First-principles data

According to r²SCAN with independent particles and vdW-DF-cx's gap, where absorption reaches 1 per μm, HgBaTeSe (Cmc2_1) (remark: by direct transitions alone, 0.05 eV above the indirect gap) has an E(α = 1 μm⁻¹) of 0.82 eV.
According to r²SCAN+rVV10 with independent particles and r²SCAN+rVV10's gap, where absorption reaches 1 per μm, CdInAlTe4 (I-4) (remark: by direct transitions alone, 0.13 eV above the indirect gap) has an E(α = 1 μm⁻¹) of 1.84 eV.
According to r²SCAN with independent particles and r²SCAN's gap, where absorption reaches 1 per μm, defect chalcopyrite Ga2CdS4 has an E(α = 1 μm⁻¹) of 2.76 eV.
At the r²SCAN with independent particles and HSE06's gap, where absorption reaches 1 per μm level, SnK2Ge2O7 (C2/c) (gap: HSE06, wavelength: 589, thickness: 500) (remark: by direct transitions alone, 0.22 eV above the indirect gap) shows an E(α = 1 μm⁻¹) of 4.76 eV.